Simulation summary

- Be2La2O5 (C2/c), holes: r2SCAN+SOC Seebeck coefficient at 900 K (doping 1e+18 per cm³) 772 μV/K, Seebeck coefficient at 900 K (doping 1e+19 per cm³) 574 μV/K, Seebeck coefficient at 900 K (doping 1e+20 per cm³) 377 μV/K, Seebeck coefficient at 900 K (doping 1e+21 per cm³) 188 μV/K
- Cd2Ge2AsP3 (C2), holes: HSE06+SOC Seebeck coefficient at 900 K (doping 1e+18 per cm³) 634 μV/K, Seebeck coefficient at 900 K (doping 1e+19 per cm³) 439 μV/K, Seebeck coefficient at 900 K (doping 1e+20 per cm³) 259 μV/K, Seebeck coefficient at 900 K (doping 1e+21 per cm³) 121 μV/K
- β-VNaO3, holes: HSE06+SOC (remark: The holes are so heavy that they may hop rather than move in bands, which the calculation assumes) Seebeck coefficient at 900 K (doping 1e+18 per cm³) 904 μV/K, Seebeck coefficient at 900 K (doping 1e+19 per cm³) 705 μV/K, Seebeck coefficient at 900 K (doping 1e+20 per cm³) 507 μV/K, Seebeck coefficient at 900 K (doping 1e+21 per cm³) 309 μV/K
- Mg6GeO8 (Fm-3m), electrons: HSE06+SOC Seebeck coefficient at 900 K (doping 1e+18 per cm³) -508 μV/K, Seebeck coefficient at 900 K (doping 1e+19 per cm³) -312 μV/K, Seebeck coefficient at 900 K (doping 1e+20 per cm³) -135 μV/K
- Hf2ZnSrN4 (Cmcm), holes: r2SCAN+SOC (remark: The undoped crystal's own electrons and holes change the coefficient by 10 μV/K or more up to 10¹⁸ per cm³ at 900 K, and the second set's often at heavier doping and lower temperature too. Those values hang on the gap, and on giving electrons and holes the same relaxation time. r2SCAN usually makes a gap too narrow. HSE06 gives these bands a gap of 1.57 eV) Seebeck coefficient at 900 K (doping 1e+18 per cm³) 468 μV/K, Seebeck coefficient at 900 K (doping 1e+19 per cm³) 553 μV/K, Seebeck coefficient at 900 K (doping 1e+20 per cm³) 362 μV/K, Seebeck coefficient at 900 K (doping 1e+21 per cm³) 180 μV/K
- SnAg2TeS2 (Cmc21), holes: HSE06+SOC Seebeck coefficient at 900 K (doping 1e+18 per cm³) 672 μV/K, Seebeck coefficient at 900 K (doping 1e+19 per cm³) 491 μV/K, Seebeck coefficient at 900 K (doping 1e+20 per cm³) 298 μV/K, Seebeck coefficient at 900 K (doping 1e+21 per cm³) 131 μV/K
- In4RhCa (Pmma), holes: HSE06+SOC Seebeck coefficient at 900 K (doping 1e+18 per cm³) 2 μV/K, Seebeck coefficient at 900 K (doping 1e+19 per cm³) 2 μV/K, Seebeck coefficient at 900 K (doping 1e+20 per cm³) 2 μV/K, Seebeck coefficient at 900 K (doping 1e+21 per cm³) 1 μV/K
- AlZn2O2N (Cmc21), electrons: HSE06+SOC Seebeck coefficient at 900 K (doping 1e+18 per cm³) -479 μV/K, Seebeck coefficient at 900 K (doping 1e+19 per cm³) -284 μV/K, Seebeck coefficient at 900 K (doping 1e+20 per cm³) -116 μV/K
- YBO2Se (Cmc21), holes: r2SCAN+SOC Seebeck coefficient at 900 K (doping 1e+18 per cm³) 630 μV/K, Seebeck coefficient at 900 K (doping 1e+19 per cm³) 432 μV/K, Seebeck coefficient at 900 K (doping 1e+20 per cm³) 235 μV/K, Seebeck coefficient at 900 K (doping 1e+21 per cm³) 73 μV/K
- P4ON6 (Pnnm), holes: r2SCAN+SOC Seebeck coefficient at 900 K (doping 1e+18 per cm³) 855 μV/K, Seebeck coefficient at 900 K (doping 1e+19 per cm³) 657 μV/K, Seebeck coefficient at 900 K (doping 1e+20 per cm³) 458 μV/K, Seebeck coefficient at 900 K (doping 1e+21 per cm³) 260 μV/K
- GaReSi (P4/nmm), holes: r2SCAN+SOC (remark: The undoped crystal's own electrons and holes change the coefficient by 10 μV/K or more up to 10¹⁸ per cm³ at 300 K, up to 10¹⁹ at 600 K and up to 10²⁰ at 900 K, and the second set's often at heavier doping and lower temperature too. Those values hang on the gap, and on giving electrons and holes the same relaxation time. HSE06 gives these bands a gap of 0.63 eV) Seebeck coefficient at 900 K (doping 1e+18 per cm³) 10 μV/K, Seebeck coefficient at 900 K (doping 1e+19 per cm³) 57 μV/K, Seebeck coefficient at 900 K (doping 1e+20 per cm³) 179 μV/K, Seebeck coefficient at 900 K (doping 1e+21 per cm³) 63 μV/K
- SnGaBa2P (P21/m), electrons: r2SCAN+SOC (remark: The undoped crystal's own electrons and holes change the coefficient by 10 μV/K or more up to 10¹⁹ per cm³ at 300 K, up to 10²⁰ at 600 K and up to 10²⁰ at 900 K, and the second set's often at heavier doping and lower temperature too. Those values, of which some even have their sign reversed, hang on the gap, and on giving electrons and holes the same relaxation time. r2SCAN usually makes a gap too narrow. HSE06 gives these bands a gap of 0.25 eV) Seebeck coefficient at 900 K (doping 1e+18 per cm³) 25 μV/K, Seebeck coefficient at 900 K (doping 1e+19 per cm³) 17 μV/K, Seebeck coefficient at 900 K (doping 1e+20 per cm³) -61 μV/K, Seebeck coefficient at 900 K (doping 1e+21 per cm³) -95 μV/K
- SnSrSiS4 (P21/m), electrons: r2SCAN+SOC Seebeck coefficient at 900 K (doping 1e+18 per cm³) -678 μV/K, Seebeck coefficient at 900 K (doping 1e+19 per cm³) -479 μV/K, Seebeck coefficient at 900 K (doping 1e+20 per cm³) -281 μV/K, Seebeck coefficient at 900 K (doping 1e+21 per cm³) -86 μV/K
- LiDyS2 (R-3m), electrons: r2SCAN+SOC Seebeck coefficient at 900 K (doping 1e+18 per cm³) -660 μV/K, Seebeck coefficient at 900 K (doping 1e+19 per cm³) -462 μV/K, Seebeck coefficient at 900 K (doping 1e+20 per cm³) -268 μV/K, Seebeck coefficient at 900 K (doping 1e+21 per cm³) -104 μV/K
- WCaON2 (P1), electrons: r2SCAN+SOC (remark: The undoped crystal's own electrons and holes change the coefficient by 10 μV/K or more up to 10¹⁸ per cm³ at 900 K, and the second set's often at heavier doping and lower temperature too. Those values hang on the gap, and on giving electrons and holes the same relaxation time. r2SCAN usually makes a gap too narrow. HSE06 gives these bands a gap of 1.62 eV) Seebeck coefficient at 900 K (doping 1e+18 per cm³) -551 μV/K, Seebeck coefficient at 900 K (doping 1e+19 per cm³) -486 μV/K, Seebeck coefficient at 900 K (doping 1e+20 per cm³) -292 μV/K, Seebeck coefficient at 900 K (doping 1e+21 per cm³) -107 μV/K
- orpiment (As2S3), electrons: r2SCAN+SOC Seebeck coefficient at 900 K (doping 1e+18 per cm³) -750 μV/K, Seebeck coefficient at 900 K (doping 1e+19 per cm³) -551 μV/K, Seebeck coefficient at 900 K (doping 1e+20 per cm³) -353 μV/K, Seebeck coefficient at 900 K (doping 1e+21 per cm³) -158 μV/K